First-principles data

Within DFT-r2SCAN, tetragonal La5Au3Al17 (I4mm) is found to have an elastic constant (C11) of 138 GPa, an elastic constant (C12) of 40.8 GPa, an elastic constant (C13) of 65.6 GPa, an elastic constant (C33) of 136 GPa, an elastic constant (C44) of 57.0 GPa and an elastic constant (C66) of 49.8 GPa.
monoclinic La2Ni3Zn2 (C2/m) was studied in DFT-r2SCAN, where its elastic constant (C11) equals 89.0 GPa, its elastic constant (C12) equals 60.0 GPa, its elastic constant (C13) equals 77.9 GPa, its elastic constant (C22) equals 160 GPa, its elastic constant (C23) equals 55.9 GPa and its elastic constant (C33) equals 114 GPa.
alpha-Bi2O2(SeO3) (Aem2) was studied in r2SCAN+rVV10, where its elastic constant (C11) equals 71.3 GPa, its elastic constant (C12) equals 31.6 GPa, its elastic constant (C13) equals 30.9 GPa, its elastic constant (C22) equals 89.6 GPa, its elastic constant (C23) equals 35.1 GPa and its elastic constant (C33) equals 109 GPa.
monoclinic Ca3LaIr (C2/m) was studied in DFT-r2SCAN, where its elastic constant (C44) equals 12.2 GPa, its elastic constant (C55) equals 15.8 GPa, its elastic constant (C66) equals 12.3 GPa, its elastic constant (C15) equals 8.8 GPa, its elastic constant (C25) equals -1.6 GPa and its elastic constant (C35) equals 6.3 GPa.
Within DFT-r2SCAN, Cu2In2SeS3 (C2) is found to have an elastic constant (C44) of 36.9 GPa, an elastic constant (C55) of 23.9 GPa, an elastic constant (C66) of 36.9 GPa, an elastic constant (C15) of -11.3 GPa, an elastic constant (C25) of 0.4 GPa and an elastic constant (C35) of 10.9 GPa.
Yb2Zn(SO4)2(TeO3)2 (P-1) was studied in DFT-r2SCAN, where its elastic constant (C44) equals 32.8 GPa, its elastic constant (C55) equals 26.4 GPa, its elastic constant (C66) equals 30.8 GPa, its elastic constant (C14) equals -16.1 GPa, its elastic constant (C15) equals -6.6 GPa and its elastic constant (C16) equals 3.8 GPa.
Mg4RhGa (I4/mcm) was studied in DFT-r2SCAN, where its elastic constant (C11) equals 76.8 GPa, its elastic constant (C12) equals 72.4 GPa, its elastic constant (C13) equals 33.5 GPa, its elastic constant (C33) equals 132 GPa, its elastic constant (C44) equals 28.0 GPa and its elastic constant (C66) equals 43.4 GPa.
SrGa2Se4 (Cccm) was studied in r2SCAN+rVV10, where its elastic constant (C44) equals 15.4 GPa, its elastic constant (C55) equals 20.3 GPa and its elastic constant (C66) equals 25.6 GPa.
triclinic C14H28N4O18S2V2 (P-1) was studied in r2SCAN+rVV10, where its elastic constant (C44) equals 16.2 GPa, its elastic constant (C55) equals 13.3 GPa, its elastic constant (C66) equals 13.5 GPa, its elastic constant (C14) equals 1.2 GPa, its elastic constant (C15) equals 1.6 GPa and its elastic constant (C16) equals 4.6 GPa.
BaTi6O12 (P-1) was studied in r2SCAN+U, where its elastic constant (C44) equals 52.7 GPa, its elastic constant (C55) equals 28.8 GPa, its elastic constant (C66) equals 74.7 GPa, its elastic constant (C14) equals 13.6 GPa, its elastic constant (C15) equals -23.9 GPa and its elastic constant (C16) equals 8.5 GPa.
Within DFT-r2SCAN, mullite-type Bi2Ga2Al2O9 is found to have an elastic constant (C44) of 78.8 GPa, an elastic constant (C55) of 52.3 GPa and an elastic constant (C66) of 92.7 GPa.
orthorhombic KAuS5 (Ibam) was studied in DFT-r2SCAN, where its elastic constant (C11) equals 16.8 GPa, its elastic constant (C12) equals 8.3 GPa, its elastic constant (C13) equals 13.7 GPa, its elastic constant (C22) equals 31.5 GPa, its elastic constant (C23) equals 11.7 GPa and its elastic constant (C33) equals 34.6 GPa.
C11H8Cl2N2OZn (C2/c) was studied in r2SCAN+rVV10, where its elastic constant (C46) equals 0.5 GPa.
rhombohedral NaGdS2 (R-3m) was studied in DFT-r2SCAN, where its elastic constant (C11) equals 110 GPa, its elastic constant (C12) equals 28.7 GPa, its elastic constant (C13) equals 23.9 GPa, its elastic constant (C33) equals 67.1 GPa, its elastic constant (C44) equals 26.1 GPa and its elastic constant (C14) equals 3.8 GPa.
Within DFT-r2SCAN, orthorhombic YSc4S6 (Cmcm) is found to have an elastic constant (C11) of 187 GPa, an elastic constant (C12) of 63.9 GPa, an elastic constant (C13) of 45.0 GPa, an elastic constant (C22) of 147 GPa, an elastic constant (C23) of 54.8 GPa and an elastic constant (C33) of 147 GPa.
Within DFT-r2SCAN, rhombohedral Ca4Ag2Sn (R-3m) is found to have an elastic constant (C11) of 57.3 GPa, an elastic constant (C12) of 26.8 GPa, an elastic constant (C13) of 16.5 GPa, an elastic constant (C33) of 53.6 GPa, an elastic constant (C44) of 23.3 GPa and an elastic constant (C14) of 1.1 GPa.